Computed values

Within r2SCAN, RaEuHfZrO6 (#216) is found to have an electron band mass of 0.51 mₑ.

Within r²SCAN+rVV10, cubic AgCl(100) on top of cubic Ge(100), fit 4 is found to have a separation work of 0.915 J/m^2, a minimum distance across the interface d_min of 2.31 Å and an interface dipole Δ of 0.466 eV.